Simulation summary

r2SCAN+rVV10 gives a neutral Zn antisite on the Al site in ZnAl in P4/nmm (32-atom host supercell) (remark: doubtful) a density of states within about 0.4 eV of the Fermi energy of 0.319 states/eV per atom.
r2SCAN+SOC gives Sr$_3$LaIn$_4$ in P4/mmm a density of states within about 0.4 eV of the Fermi energy of 0.540 states/eV per atom.
HSE06 predicts that RuNi$_2$Al$_3$ in P$\bar{3}$m1 has a density of states within about 0.4 eV of the Fermi energy of 0.381 states/eV per atom.
r²SCAN predicts that TiFe$_2$Ga in P4/mmm (remark: doubtful: it relaxed to a cell whose proportions differ from the given one's by over 8%) has a density of states within about 0.4 eV of the Fermi energy of 0.579 states/eV per atom, an electron spin polarization in an energy window around E$_F$ of -19.18 %, a shear modulus (VRH average) of 79.73 GPa, a modulus of elasticity (Hill average) of 197.9 GPa, a single-crystal elastic constant C11 of 205.2 GPa and a single-crystal elastic constant C12 of 114.3 GPa.
PBEsol gives Ag replacing Y in tetragonal YSi$_2$ (Ag doping level: 10%) a density of states within about 0.4 eV of the Fermi energy of 0.427 states/eV per atom.
SOGGA11 predicts that Li$_7$Mg$_5$Ni$_4$Ag$_2$ in Cm has a density of states within about 0.4 eV of the Fermi energy of 0.442 states/eV per atom.
rSCAN predicts that Pd$_5$Si$_2$ in C2/c (under 8 GPa pressure) has a density of states within about 0.4 eV of the Fermi energy of 0.298 states/eV per atom.
v2-sregTM gives SnGe$_5$ in P2$_1$/m (under biaxial strain of +0.5% in the (001) plane) a density of states within about 0.4 eV of the Fermi energy of 0.057 states/eV per atom.
HSE12s gives Hf$_4$Fe$_4$Cu$_2$Rh$_2$AlIn$_3$ in Fmm2 (under biaxial strain of +0.5% in the (001) plane) a density of states within about 0.4 eV of the Fermi energy of 0.255 states/eV per atom, an electron spin polarization in an energy window around E$_F$ of 10.81 % and a max. atomic spin moment m$_s$ of 2.909 μ_B.
HSE06 predicts that Al replacing In (4-fold site) in ScIn$_2$S$_4$ in Imma (1 out of 8) has a density of states within about 0.4 eV of the Fermi energy of 0.234 states/eV per atom.
r2SCAN-L gives Sn4S4SeTe3 in P3m1 (+2% biaxial strain in the (0001) plane) a density of states within about 0.4 eV of the Fermi energy of 0.230 states/eV per atom.
r²SCAN predicts that a neutral Ir vacancy (next to 8 Ir and 4 Rh) in Ir$_3$Rh in P4/mmm (32-atom host supercell) has a density of states within about 0.4 eV of the Fermi energy of 0.988 states/eV per atom.
SCAN+rVV10 gives Ti$_8$CoPd$_3$ in P4/mmm a density of states within about 0.4 eV of the Fermi energy of 0.689 states/eV per atom, an electron spin polarization in an energy window around E$_F$ of 2.25 % and a max. atomic spin moment m$_s$ of 1.252 μ_B.
HSE06 predicts that Y$_3$Ru$_3$Ga$_8$ in C2/m has a density of states within about 0.4 eV of the Fermi energy of 0.393 states/eV per atom.
WC gives a neutral Y vacancy in YSc$_2$N$_3$ in P$\bar{3}$m1 (24-atom host supercell) a density of states within about 0.4 eV of the Fermi energy of 0.369 states/eV per atom.
r²SCAN predicts that Cu2Cr3SbSe8 in R-3m has a density of states within about 0.4 eV of the Fermi energy of 0.291 states/eV per atom, an electron spin polarization in an energy window around E$_F$ of 18.80 % and a max. atomic spin moment m$_s$ of 3.017 μ_B.
OFR2 predicts that a neutral Cu interstitial in Si4C in Imm2 (30-atom cell) has a density of states within about 0.4 eV of the Fermi energy of 0.125 states/eV per atom.
r²SCAN predicts that Mg replacing Sn in NiAs-type SnCu in P6$_3$/mmc (1 out of 16) has a density of states within about 0.4 eV of the Fermi energy of 0.312 states/eV per atom.
PBEsol gives Hf$_2$CoNi in Amm2 a density of states within about 0.4 eV of the Fermi energy of 0.742 states/eV per atom.
PBEsol predicts that Zr3N2S in P63/mmc has a density of states within about 0.4 eV of the Fermi energy of 0.299 states/eV per atom, a shear modulus (VRH average) of 135.3 GPa, a modulus of elasticity (Hill average) of 336.6 GPa, a single-crystal elastic constant C11 of 363.1 GPa, a single-crystal elastic constant C12 of 132.9 GPa and a single-crystal elastic constant C13 of 150.5 GPa.
HSE06 gives a neutral Ge vacancy (site 2 of 5) in SnGe$_{11}$ in C222 (24-atom host supercell) a density of states within about 0.4 eV of the Fermi energy of 0.153 states/eV per atom.
MS-B86bl predicts that Pb replacing Si in NpNi$_2$Si$_2$ in I4/mmm (1 out of 16) has a density of states within about 0.4 eV of the Fermi energy of 1.325 states/eV per atom, an electron spin polarization in an energy window around E$_F$ of -18.59 %, a net spin magnetic moment per cell of 0.150 μ_B and a max. atomic spin moment m$_s$ of 3.458 μ_B.
rev-vdW-DF2 predicts that γ-MoC in P$\bar{6}$m2 has a density of states within about 0.4 eV of the Fermi energy of 0.233 states/eV per atom.
PBEsol predicts that Pb replacing In (12-fold site) in CaPt$_2$In$_7$ in Fmmm (1 out of 21) (remark: doubtful: it relaxed to a cell whose proportions differ from the given one's by over 8%) has a density of states within about 0.4 eV of the Fermi energy of 0.357 states/eV per atom.
SOGGA11 gives Ca$_3$MnCo$_2$Ru$_3$P$_6$ in F222 a density of states within about 0.4 eV of the Fermi energy of 0.453 states/eV per atom.
r2SCAN+rVV10 predicts that Mo$_3$VSe$_3$Te$_5$ in P3m1 has a density of states within about 0.4 eV of the Fermi energy of 0.129 states/eV per atom, an electron spin polarization in an energy window around E$_F$ of 21.47 % and a max. atomic spin moment m$_s$ of 1.181 μ_B.
PBEsol gives MgMnCu$_4$Al$_2$ in P4/mmm (remark: not the ground state) a density of states within about 0.4 eV of the Fermi energy of 0.341 states/eV per atom and a max. atomic spin moment m$_s$ of 3.273 μ_B.
r²SCAN predicts that Y2Co3ZnGe4 in C222 has a density of states within about 0.4 eV of the Fermi energy of 0.571 states/eV per atom, an electron spin polarization in an energy window around E$_F$ of -10.78 % and a max. atomic spin moment m$_s$ of 1.598 μ_B.
r²SCAN predicts that Sb replacing Si in Nb$_4$SiC$_2$ in Cmcm (1 out of 6) has a density of states within about 0.4 eV of the Fermi energy of 0.413 states/eV per atom.
PBEsol predicts that GaFe in P4/mmm (cell parameters taken from PtFe) has a density of states within about 0.4 eV of the Fermi energy of 1.496 states/eV per atom and a max. atomic spin moment m$_s$ of 1.611 μ_B.
r²SCAN predicts that Li substituting for Pd in Rh7Pd in Fm-3m (1 in 4) has a density of states within about 0.4 eV of the Fermi energy of 1.389 states/eV per atom.
OFR2 predicts that BaAu$_3$Ga$_2$ in P6/mmm has a density of states within about 0.4 eV of the Fermi energy of 0.438 states/eV per atom.